DFT-LDA predicts that NaSrTa₂O₆ (Cmmm) has a volume of the conventional unit cell (Z = 2) of 245.4 Å³ and a volume per atom of 12.27 Å³. AM05 predicts that AlF3 (Pm-3m) has a volume of the conventional unit cell (4 atoms) of 47.07 Å³. AM05 predicts that Au₂ZnSnS₃Se (P1) has a volume of the conventional unit cell of 179.8 Å³ and a number of formula units Z of 1. SG4 predicts that Hf₅SnSe₁₂ (F222) has a volume of the conventional unit cell of 1791 Å³ and a number of atoms in the cell of 72. PBE+U predicts that NaMnIrO₄ (P4₃22) has a volume of the conventional unit cell (28 atoms) of 346.6 Å³ and a volume per atom of 12.38 Å³. SevenNet-0 (machine-learned potential) predicts that Cu₂CdO₄ (Fd3̄m) has a volume of the conventional unit cell (Z = 8) of 661.5 Å³. GGA-PBEsol gives LiCuF2 (R-3m) a volume of the conventional unit cell (hexagonal axes) of 123.7 Å³, a number of atoms in the cell of 12 and a volume per atom of 10.31 Å³. WC predicts that KAgO (P4/nmm) has a volume of the conventional unit cell (Z = 2) of 101.8 Å³. r2SCAN+rVV10 gives CsSrYBr₆ (Pc) a volume of the conventional unit cell (18 atoms) of 716.9 Å³ and a volume per atom of 39.83 Å³. GGA-PBEsol gives kesterite MgCu₂SnSe₄ a volume of the conventional unit cell of 377.4 Å³, a number of atoms in the cell of 16 and a volume per atom of 23.59 Å³. AM05 gives YMgAl4 (F-43m) a volume of the conventional unit cell (24 atoms) of 461.9 Å³. r2SCAN+D3(BJ) predicts that Bi₄Te₂S (R3̄m) has a volume of the conventional unit cell (hexagonal axes) of 686.9 Å³, a number of atoms in the cell of 21 and a volume per atom of 32.71 Å³. r2SCAN meta-GGA gives Pt₂SeO (P4/mmm) a volume of the conventional unit cell of 61.11 Å³ and a number of atoms in the cell of 4. MACE-MPA-0 (machine-learned potential) gives rock-salt SnS (Fm3̄m) a volume of the conventional unit cell (8 atoms) of 201.1 Å³. r2SCAN+U gives BeV₂O₆ (P1̄) a volume of the conventional unit cell of 381.8 Å³ and a number of formula units Z of 2. SevenNet-l3i5 (machine-learned potential) gives CoPb2TeO6 (Fm-3m) (remark: not the ground state) a volume of the conventional unit cell (40 atoms) of 530.6 Å³. r2SCAN meta-GGA gives YTiIr₂Ga (I4̄m2) a volume of the conventional unit cell (Z = 2) of 183.5 Å³. r2SCAN+rVV10 predicts that FrCuNpTe₃ (Cmcm) has a volume of the conventional unit cell of 849.6 Å³ and a number of formula units Z of 4. PBE0 predicts that cubic Cs₂KMnF₆ has a volume of the conventional unit cell (Z = 4) of 757.2 Å³. PBE+U gives Sr2LuNi3O7 (Pmm2) a volume of the conventional unit cell of 166.0 Å³ and a number of atoms in the cell of 13. HSE06+D3(BJ) predicts that C₆H₁₄O₅ (C2) has a volume of the conventional unit cell of 383.0 Å³ and a number of atoms in the cell of 50. GGA-PBEsol predicts that Mg₄ZrAg₅ (P4/mmm) has a volume of the conventional unit cell (10 atoms) of 179.4 Å³. GGA-PBE predicts that K2AgMnCl6 (P21/c) has a volume of the conventional unit cell (Z = 2) of 535.4 Å³. rev-vdW-DF2 gives Ho₂SBr₂ (R3̄m) a volume of the conventional unit cell (hexagonal axes, 15 atoms) of 381.4 Å³ and a volume per atom of 25.43 Å³.